DFT results

crystal, symmetry, method, result
BaSr3Bi2O, I4mm, r2SCAN shifted to the HSE06 gap + SOC, refractive index perpendicular to the c axis at 589 nm 3.27; refractive index nc at 589 nm 3.67
Ba4AsS2Br, "P2/m, monoclinic", r2SCAN+rVV10 shifted to the HSE06 gap, refractive index at 589 nm at 46° to the c axis 2.39; refractive index for 589 nm light polarised parallel to the b-axis 2.43; refractive index at 589 nm in a direction 27° from the a axis 2.61
CaIrSiO6, P-31c, r2SCAN shifted to the HSE06 gap, refractive index perpendicular to the c axis at 589 nm 3.55; refractive index nc at 589 nm 2.30
K2Mo2O5(C2O4)2·2H2O, "P21/c, monoclinic", r2SCAN+U+rVV10 shifted to the HSE06 gap, refractive index at 589 nm at 38° to the c axis 1.69; refractive index for 589 nm light polarised parallel to the b-axis 1.82; refractive index at 589 nm in a direction 42° from the a axis 1.90
K2AgCaCl5, "Cmc21, orthorhombic", r2SCAN+rVV10 shifted to the HSE06 gap, refractive index for 589 nm light polarised parallel to the a-axis 1.72; refractive index for 589 nm light polarised parallel to the b-axis 1.71; refractive index nc at 589 nm 1.71
Ta3TeI7, P63mc, r2SCAN+rVV10 shifted to the HSE06 gap, refractive index perpendicular to the c axis at 589 nm 3.06; refractive index nc at 589 nm 2.81
MgAlCrS4, Imma, r2SCAN shifted to the HSE06 gap, refractive index for 589 nm light polarised parallel to the a-axis 2.68; refractive index for 589 nm light polarised parallel to the b-axis 2.70; refractive index nc at 589 nm 2.70
Ba2GeSb2, "P21/c, monoclinic", r2SCAN+rVV10 shifted to the HSE06 gap, refractive index at 589 nm in a direction 31° from the a axis 3.66; refractive index at 589 nm at 15° to the c axis 3.82; refractive index for 589 nm light polarised parallel to the b-axis 3.40
CaThN2, "I41/amd, tetragonal", r2SCAN shifted to the HSE06 gap, refractive index perpendicular to the c axis at 589 nm 2.80; refractive index nc at 589 nm 2.75
KSrI2Br, "Cmcm, orthorhombic", r2SCAN+rVV10 shifted to the HSE06 gap, refractive index for 589 nm light polarised parallel to the a-axis 1.87; refractive index for 589 nm light polarised parallel to the b-axis 1.86; refractive index nc at 589 nm 1.83
Cs2MgPu2Se6, C2/m, r2SCAN+rVV10 shifted to the HSE06 gap, refractive index nc at 589 nm 2.32; refractive index for 589 nm light polarised parallel to the b-axis 2.72; n(589 nm) for E ⊥ bc 2.77
Fr2Rh3Se4, "Fmmm, orthorhombic", r2SCAN+rVV10 shifted to the HSE06 gap, refractive index for 589 nm light polarised parallel to the a-axis 3.87; refractive index for 589 nm light polarised parallel to the b-axis 3.79; refractive index nc at 589 nm 2.77
Mo3Se2S4, "P-6m2, hexagonal", r2SCAN+rVV10 shifted to the HSE06 gap, refractive index perpendicular to the c axis at 589 nm 4.87; refractive index nc at 589 nm 3.21
RbUTaO6, "Imma, orthorhombic", r2SCAN shifted to the HSE06 gap, refractive index for 589 nm light polarised parallel to the a-axis 2.05; refractive index for 589 nm light polarised parallel to the b-axis 2.04; refractive index nc at 589 nm 2.02
C6H17Cl3GeO2P2, "P-1, triclinic", r2SCAN+rVV10 shifted to the HSE06 gap, n(589 nm) at 29° from the b axis 1.71; refractive index at 589 nm at 40° to the c axis 1.72; refractive index at 589 nm in a direction 31° from the a axis 1.78
Ca3MnN3, "P63/m, hexagonal", r2SCAN shifted to the HSE06 gap, refractive index perpendicular to the c axis at 589 nm 2.71; refractive index nc at 589 nm 2.90
NaLiGe2Br6, "C2/c, monoclinic", r2SCAN+rVV10 shifted to the HSE06 gap, refractive index at 589 nm at 23° to the c axis 2.10; refractive index at 589 nm in a direction 36° from the a axis 2.15; refractive index for 589 nm light polarised parallel to the b-axis 2.17
MgInMoO4, Imma, r2SCAN+U shifted to the HSE06 gap, refractive index for 589 nm light polarised parallel to the a-axis 2.07; refractive index for 589 nm light polarised parallel to the b-axis 2.13; refractive index nc at 589 nm 2.06
RbMn(NO2)3, "R3, rhombohedral", r2SCAN+U shifted to the HSE06 gap, refractive index perpendicular to the c axis at 589 nm 1.75; refractive index nc at 589 nm 1.73
RbAgCoBr4, "P21/m, monoclinic", r2SCAN+U+rVV10 shifted to the HSE06 gap, n(589 nm) at 5° from the b axis 1.88; refractive index at 589 nm in a direction 53° from the a axis 1.88; refractive index at 589 nm at 36° to the c axis 1.93
AgPdRhO4, "Imma, orthorhombic", r2SCAN shifted to the HSE06 gap, refractive index for 589 nm light polarised parallel to the a-axis 3.68; refractive index for 589 nm light polarised parallel to the b-axis 3.80; refractive index nc at 589 nm 4.85
Nb2FePdSn2, "I-42d, tetragonal", r2SCAN shifted to the HSE06 gap, refractive index perpendicular to the c axis at 589 nm 6.17; refractive index nc at 589 nm 7.54
NaAg2HfF8, "P2/m, monoclinic", r2SCAN+rVV10 shifted to the HSE06 gap, refractive index for 589 nm light polarised parallel to the b-axis 0.75; refractive index at 589 nm in a direction 15° from the a axis 1.52; refractive index at 589 nm at 20° to the c axis 1.58
IrTe2Cl, "R3m, rhombohedral", r2SCAN+rVV10 shifted to the HSE06 gap, refractive index perpendicular to the c axis at 589 nm 4.93; refractive index nc at 589 nm 3.90
C6H16I4N2Pb, "P21/c, monoclinic", r2SCAN shifted to the HSE06 gap + SOC, refractive index at 589 nm nearly normal to the bc plane 2.11; refractive index at 589 nm at 4° to the c axis 2.21; refractive index for 589 nm light polarised parallel to the b-axis 2.22
NaPtPaSe3, "Cmcm, orthorhombic", r2SCAN shifted to the HSE06 gap, refractive index for 589 nm light polarised parallel to the a-axis 3.39; refractive index for 589 nm light polarised parallel to the b-axis 3.15; refractive index nc at 589 nm 4.95
C15H11N3O6, P-1, r2SCAN+rVV10 shifted to the HSE06 gap, refractive index at 589 nm in a direction 27° from the a axis 1.59; n(589 nm) at 26° from the b axis 1.89; refractive index at 589 nm at 30° to the c axis 1.99
Zr2SeS3, "C2/m, monoclinic", r2SCAN+rVV10 shifted to the HSE06 gap, n(589 nm) for E ⊥ bc 3.02; refractive index nc at 589 nm 4.12; refractive index for 589 nm light polarised parallel to the b-axis 4.25
Ba2AgTeO6, "I4/m, tetragonal", r2SCAN shifted to the HSE06 gap, refractive index perpendicular to the c axis at 589 nm 2.65; refractive index nc at 589 nm 2.30
AgHI2, "Pccm, orthorhombic", r2SCAN+rVV10 shifted to the HSE06 gap, refractive index for 589 nm light polarised parallel to the a-axis 2.31; refractive index for 589 nm light polarised parallel to the b-axis 2.31; refractive index nc at 589 nm 2.07
C12H6N4O2Zn, Pc, r2SCAN+rVV10 shifted to the HSE06 gap, refractive index at 589 nm in a direction 48° from the a axis 1.58; refractive index at 589 nm at 38° to the c axis 2.06; refractive index for 589 nm light polarised parallel to the b-axis 2.37
AgSO3F, P21, r2SCAN shifted to the HSE06 gap, "refractive index (589 nm, nearly ⊥ ab plane) 1.62; refractive index for 589 nm light polarised parallel to the b-axis 1.65; refractive index at 589 nm in a direction 6° from the a axis 1.67"